DFT results

## C₄H₉NO₄Se (Pc), +0.8% (001) biaxial strain
r2SCAN+D3(BJ) results
remark: doubtful: the cell may not be fully relaxed
electron band mass: 2.45 m_e

## C₁₈H₁₆CdN₁₄O₂ (P1̄)
r2SCAN+rVV10 results
electron band mass: 3.60 m_e

## Hf1 S5 Se3 Sn3 (Pm), freestanding sheet, 1-layer slab
HISS results
electron band mass: 0.30 m_e

## K4 Na2 O15 Si6 (C2/c)
DFT (r2SCAN) results
electron band mass: 0.52 m_e

## ZnMnO3 (Pnma)
r2SCAN+U results
electron band mass: 2.40 m_e

## Cd1 Pb1 Se2 (Pmc2₁)
DFT-LDA results
electron band mass: 0.48 m_e

## Sr3Ta2O8 (R-3m), -2% uniaxial strain along [1-100]
DFT (PBEsol) results
remark: doubtful: the cells may differ in a second way, such as a distortion that only some of them made, so their differences needn't come from the stated change
electron band mass: 0.42 m_e

## Br6 Cs1 Na1 Pt1 (P312)
r2SCAN+rVV10 results
electron band mass: 5.50 m_e